compound	space group	method	result
PbIr	P6_3/mmc, no. 194	HSE	unit cell volume 82.97 Å³; number of formula units Z 2
C10H16Cl6	C2/c, no. 15	r2SCAN+rVV10	volume of the conventional unit cell (Z = 4) 1417 Å³; volume per atom 11.07 Å³
Ni2TeSe3	R-3m	rev-vdW-DF2	unit cell volume (hexagonal axes) 720.8 Å³; number of formula units Z 6; volume per atom 20.02 Å³
WMo	P21/m	GGA-PBEsol	unit cell volume 62.05 Å³; number of formula units Z 2
Zn3Sn2O5	R3m, no. 160	HSEsol	conventional cell volume (hexagonal axes, 30 atoms) 419.5 Å³
AgPdHf2	Fm-3m, no. 225	MACE-MPA-0 (machine-learned potential)	volume of the conventional unit cell 307.1 Å³; number of atoms in the cell 16; volume per atom 19.19 Å³
NaCl-type thorium monophosphide	-	r²SCAN	unit-cell volume (Z = 4) 202.2 Å³
GaMgTlCl6	P312, no. 149	vdW-DF2	unit-cell volume 260.6 Å³; number of atoms in the cell 9
CuLi4NCl2	Immm, no. 71	HSE12s	unit cell volume 247.9 Å³; number of formula units Z 2; volume per atom 15.50 Å³
GaCuZr4	I422, no. 97	GGA-PBEsol	unit cell volume 227.4 Å³; number of formula units Z 2
PtMg	P6_3/mmc, no. 194	r²SCAN	cell volume (12 atoms) 203.4 Å³
Hf2MgC	R-3m, no. 166	GGA-PBEsol	unit-cell volume (hexagonal axes) 211.7 Å³; number of atoms in the cell 12